* Mo2S3Te in #156: PET-OMat-S+D3(BJ) (machine-learned potential) volume of the unit cell 113.5 Å³, number of formula units Z 1
* BaPdSb in P63/mmc: r2SCAN meta-GGA unit cell volume (Z = 2) 181.4 Å³
* SrCoO2 in Pmn21: r2SCAN meta-GGA volume of the unit cell (8 atoms) 111.8 Å³
* TiIr2Cu in #139: r2SCAN meta-GGA volume of the unit cell 110.7 Å³, number of formula units Z 2, volume per atom 13.84 Å³